Task: estimate the GGA-PBEsol result for MgZnSe2 in P3m1.
Answer: cell volume V (4 atoms) 97.04 Å³

Q: What does AM05 give for Ag3 Au3 Nb1 S8 Ta1 in #21?
A: The conventional cell volume is 828.9 Å³, the number of atoms in the cell is 32 and the volume per atom is 25.90 Å³.

Task: estimate the MACE-MPA-0 (machine-learned potential) result for Br3 In1 Mg1 in #62.
Answer: conventional cell volume (Z = 4) 646.0 Å³

Task: estimate the r²SCAN result for Cr2 O5 in #15.
Answer: conventional cell volume 266.6 Å³, number of atoms in the cell 28 and volume per atom 9.520 Å³

Q: What does HSE give for Li3SbO4 in P2/c?
A: The volume of the unit cell (Z = 2) is 150.8 Å³ and the volume per atom is 9.422 Å³.

Task: estimate the r²SCAN result for Ga2 O5 Sr2 in #61.
Answer: cell volume V (Z = 8) 1031 Å³

Q: What does GGA-PBEsol give for orthorhombic BaTiO3?
A: The cell volume V is 128.5 Å³ and the number of formula units Z is 2.

Q: What does HSE give for Ag1 Al1 S2 in #156?
A: The unit cell volume (4 atoms) is 73.55 Å³ and the volume per atom is 18.39 Å³.

Task: estimate the rev-vdW-DF2 result for cochromite (CoCr2O4).
Answer: conventional cell volume (56 atoms) 569.5 Å³ and volume per atom 10.17 Å³

Task: estimate the GGA-PBEsol result for TaP in P-6m2.
Answer: volume of the conventional unit cell 31.07 Å³ and number of atoms in the cell 2

Q: What does PET-OMat-S (machine-learned potential) give for Au2 Fe1 In1 in #47?
A: The unit cell volume (Z = 1) is 70.29 Å³ and the volume per atom is 17.57 Å³.

Q: What does GGA-PBE give for orthorhombic MnCoGe?
A: The unit cell volume is 156.0 Å³, the number of atoms in the cell is 12 and the volume per atom is 13.00 Å³.

Task: estimate the r²SCAN result for CaCo2Pt2 in I4/mmm.
Answer: unit cell volume 173.7 Å³ and number of atoms in the cell 10

Q: What does r²SCAN+rVV10 give for MoO3 in Amm2?
A: The unit cell volume is 113.0 Å³, the number of atoms in the cell is 8 and the volume per atom is 14.13 Å³.

Task: estimate the r²SCAN result for Ba5 Hf4 Se13 in #139.
Answer: volume of the conventional unit cell 1285 Å³ and number of atoms in the cell 44

Task: estimate the r²SCAN+rVV10 result for C1 Ge2 Si1 in #160.
Answer: cell volume (hexagonal axes) 235.9 Å³, number of atoms in the cell 12 and volume per atom 19.66 Å³

Task: estimate the PET-OMAD-S (machine-learned potential) result for Pb1 Se3 Sn2 in #164.
Answer: volume of the conventional unit cell (6 atoms) 162.0 Å³

Q: What does r²SCAN give for Ga3 Rh1 in #63?
A: The unit cell volume is 249.6 Å³ and the number of atoms in the cell is 16.

Task: estimate the r²SCAN+rVV10 result for As1 Ba2 P1 Pb1 in #11.
Answer: unit cell volume 364.2 Å³ and number of atoms in the cell 10

Task: estimate the SevenNet-0 (machine-learned potential) result for Ca1 O2 in #15.
Answer: unit-cell volume (12 atoms) 156.3 Å³

Task: estimate the TM result for Ge1 Sb1 Sc1 in #129.
Answer: cell volume (6 atoms) 124.4 Å³

Task: estimate the PET-OMat-S (machine-learned potential) result for Ca1 In6 Pt1 in #123.
Answer: cell volume V (Z = 1) 210.1 Å³

Task: estimate the rev-vdW-DF2 result for Ge4 S2 Se1 Te1 in #6.
Answer: volume of the conventional unit cell (8 atoms) 188.4 Å³

Q: What does r²SCAN give for O2 Si1 in #141?
A: The volume of the conventional unit cell is 102.3 Å³ and the number of atoms in the cell is 12.

Q: What does r²SCAN give for H6 Ni2 Sc1 V1 in #38?
A: The unit cell volume (Z = 2) is 142.6 Å³.

Task: estimate the r²SCAN result for Rh1 Ta2 Zr1 in #99.
Answer: unit-cell volume 71.28 Å³ and number of atoms in the cell 4

Task: estimate the r²SCAN result for Al1 Be4 Fe1 in #216.
Answer: unit cell volume 217.9 Å³ and number of atoms in the cell 24

Q: What does MS2 give for alpha-CsCl?
A: The cell volume is 70.53 Å³ and the number of formula units Z is 1.

Q: What does r²SCAN give for Au2 O6 Ru1 Sc1 in #2?
A: The conventional cell volume (20 atoms) is 266.8 Å³ and the volume per atom is 13.34 Å³.

Task: estimate the GGA-PBEsol result for Ag1 Pt2 Sc4 in #166.
Answer: volume of the conventional unit cell (hexagonal axes) 410.5 Å³ and number of formula units Z 3

Task: estimate the HSE result for wurtzite-derived Mg2SbN3 in Cmc21.
Answer: unit cell volume (24 atoms) 322.1 Å³

Task: estimate the HSE result for Pb1 Sn1 in #119.
Answer: cell volume V 118.6 Å³, number of formula units Z 2 and volume per atom 29.65 Å³